According to DFT-PBEsol, monoclinic InAl4Sb4P in Cm, No. 8 has a conventional cell volume of 560.9 Å³ and a number of formula units Z of 2.
According to SevenNet-l3i5 (machine-learned potential), AuCuV2Se4 in P-6m2 has a conventional cell volume (Z = 1) of 157.8 Å³ and a volume per atom of 19.72 Å³.
According to DFT (r2SCAN), cubic LiCdCl3 in Pm-3m, No. 221 has a conventional cell volume (Z = 1) of 137.9 Å³.
According to r2SCAN+rVV10, tetragonal K2MgSnS4 in I-42m, No. 121 has a conventional cell volume of 389.9 Å³, a number of formula units Z of 2 and a volume per atom of 24.37 Å³.